DFT results

[the RPA on the volume (on r2SCAN's orbitals)] CrB-type SiY (Cmcm): RPA equilibrium volume = 21.41 Å³ per atom